Calculated properties

| crystal | symmetry | case | method | remark | result |
|---|---|---|---|---|---|
| monoclinic Hf₂VTe₆ | C2/m | 2D sheet, layer number N = 1 | r²SCAN | - | density of states within about 0.2 eV of the Fermi energy 0.337 states/eV per atom; DOS spin polarization near EF 55.49 %; maximum site-projected spin moment 1.934 Bohr magnetons |
| tetragonal BaNi₂Ga₂ | I4/mmm | - | r²SCAN | - | density of states within about 0.2 eV of the Fermi energy 0.633 states/eV per atom; direction-averaged Drude plasma frequency 4.957 eV; Drude plasma frequency for light polarized in the basal plane 5.671 eV; free-carrier plasma energy in the c direction 3.065 eV; (ρλ)_avg over directions 11.57 10⁻¹⁶ Ω m²; product of resistivity and electron mean free path in the ab plane 8.903 10⁻¹⁶ Ω m² |
| ZrW | Fd-3m | - | r2SCAN+SOC | - | density of states within about 0.2 eV of the Fermi energy 1.062 states/eV per atom; ⟨vF⟩ 5.203 10⁵ m/s |
| orthorhombic Pt₃AgCu₄ | Pmm2 | -3% strain along [010], no Poisson relaxation | optB88-vdW | - | density of states within about 0.2 eV of the Fermi energy 0.454 states/eV per atom |
| orthorhombic Cu₃TlS₆ | Cmmm | - | r²SCAN | - | density of states within about 0.2 eV of the Fermi energy 0.665 states/eV per atom |
| Zr2AuGe2 | P4/mbm | (100) surface, 10.2 Å film | rev-vdW-DF2 | - | density of states within about 0.2 eV of the Fermi energy 0.706 states/eV per atom |
| tetragonal CaLaIr₄As₄ | P4/mmm | - | r²SCAN | - | density of states within about 0.2 eV of the Fermi energy 0.458 states/eV per atom |
| tetragonal Hf₃RuIn₂ | P4/mmm | - | HISS+SOC | - | density of states within about 0.2 eV of the Fermi energy 0.488 states/eV per atom |
| orthorhombic Ag₈CuNi | Cmmm | - | HSE | - | density of states within about 0.2 eV of the Fermi energy 0.239 states/eV per atom |
| SrCaAg2 | P4/mmm | (110) surface, 5.3 Å film | HLE17 | - | density of states within about 0.2 eV of the Fermi energy 0.710 states/eV per atom |
| Ti₂PSe₂ | - | 2D sheet, 2L, parallel orientation, Se eclipsing Se | DFT-LDA | - | density of states within about 0.2 eV of the Fermi energy 0.408 states/eV per atom |
| tetragonal BaSc₂Y | P4/mmm | - | DFT-LDA | - | density of states within about 0.2 eV of the Fermi energy 2.333 states/eV per atom; ⟨vF⟩ 1.610 10⁵ m/s |
| SrCaN4 | C2 | at 2 GPa | optB88-vdW | - | density of states within about 0.2 eV of the Fermi energy 0.440 states/eV per atom |
| cubic Ti₆ZnSi | Pm3̄ | - | BEEF-vdW | - | density of states within about 0.2 eV of the Fermi energy 1.211 states/eV per atom |
| NiCu2 | I4/mmm | -1.6% uniaxial strain along [110] | optPBE-vdW | - | density of states within about 0.2 eV of the Fermi energy 0.678 states/eV per atom; ⟨vF⟩ 4.433 10⁵ m/s; strain energy 0.767 meV per atom; uniaxial stress (+ tensile, − compressive) -1.275 GPa |
| Co2FeGa | Fm-3m | - | HSE | - | density of states within about 0.2 eV of the Fermi energy 0.720 states/eV per atom; DOS spin polarization near EF -65.17 %; Hill shear modulus 65.15 GPa; Hill-averaged Young's modulus 160.3 GPa; C11 142.1 GPa; C12 77.44 GPa |
| trigonal Sc₂Zr₃N₄ | P3̄m1 | - | vdW-DF3-opt1 | doubtful | density of states within about 0.2 eV of the Fermi energy 0.406 states/eV per atom |
| cubic MnCo₂In | Fm3̄m | - | rSCAN | - | density of states within about 0.2 eV of the Fermi energy 0.998 states/eV per atom; ⟨vF⟩ 2.924 10⁵ m/s; DOS spin polarization near EF -56.88 %; maximum site-projected spin moment 3.453 Bohr magnetons |
| orthorhombic copper germanium sulfide (Cu₂GeS₃) | Imm2 | - | GGA-PBEsol | - | density of states within about 0.2 eV of the Fermi energy 0.097 states/eV per atom |
| rhombohedral CdSiH₆ | R3̄ | - | r²SCAN | - | density of states within about 0.2 eV of the Fermi energy 0.057 states/eV per atom; Hill shear modulus 21.31 GPa; Hill-averaged Young's modulus 50.53 GPa; C11 46.93 GPa; C12 4.81 GPa; C13 19.19 GPa |
| trigonal HfVW | P3m1 | - | GGA-PBEsol | - | density of states within about 0.2 eV of the Fermi energy 1.142 states/eV per atom; ⟨vF⟩ 3.015 10⁵ m/s; Hill shear modulus 39.51 GPa; Hill-averaged Young's modulus 110.7 GPa; C11 229.8 GPa; C12 198.6 GPa |
| tetragonal Ti₅Mo₄Al | P4/mmm | - | HSE12 | - | density of states within about 0.2 eV of the Fermi energy 0.814 states/eV per atom |
| hexagonal La₂AgCd₃ | P6̄m2 | under an applied pressure of 1.5 GPa | r²SCAN | - | density of states within about 0.2 eV of the Fermi energy 0.673 states/eV per atom |
| hexagonal carbon ditelluride (CTe₂) | P6₃/mmc | - | rVV10 | - | density of states within about 0.2 eV of the Fermi energy 0.578 states/eV per atom; energy relative to the Ibam phase 379.8 meV per atom |
| tetragonal ZrPd₃ | I4/mmm | - | DFT-LDA | - | density of states within about 0.2 eV of the Fermi energy 0.388 states/eV per atom; ⟨vF⟩ 4.805 10⁵ m/s |
| tetragonal KMnAs | P4/nmm | under an applied pressure of 4.5 GPa | GGA-PBEsol | - | density of states within about 0.2 eV of the Fermi energy 0.536 states/eV per atom; DOS spin polarization near EF 12.27 %; Hill shear modulus 22.72 GPa; Hill-averaged Young's modulus 59.05 GPa; C11 91.73 GPa; C12 66.86 GPa |
| Ga4NP2As | R3m | at 6 GPa | GGA-PBEsol | - | density of states within about 0.2 eV of the Fermi energy 0.058 states/eV per atom |
| hexagonal tricobalt nitride (Co₃N) | P6₃22 | +1.6% equibiaxial strain in (101̄0), other strain components zero | HSE | - | density of states within about 0.2 eV of the Fermi energy 0.126 states/eV per atom; DOS spin polarization near EF -1.01 %; maximum site-projected spin moment 1.531 Bohr magnetons |
| Y2NiZn | Fm-3m | - | GGA-PBEsol | - | density of states within about 0.2 eV of the Fermi energy 0.574 states/eV per atom; ⟨vF⟩ 4.119 10⁵ m/s |
| cubic IrNi₇ | Fm3̄m | - | r²SCAN | - | density of states within about 0.2 eV of the Fermi energy 1.259 states/eV per atom; DOS spin polarization near EF -70.36 %; maximum site-projected spin moment 0.892 Bohr magnetons |
| trigonal Cu₂ZrP₂ | P3̄m1 | uniaxial strain ∥ [0001]: +3% | r2SCAN+SOC | - | density of states within about 0.2 eV of the Fermi energy 0.143 states/eV per atom; strain energy 8.326 meV per atom; uniaxial stress (+ tensile, − compressive) 5.667 GPa |
| W5Al2C3 | R-3m | - | GGA-PBEsol | - | density of states within about 0.2 eV of the Fermi energy 0.643 states/eV per atom |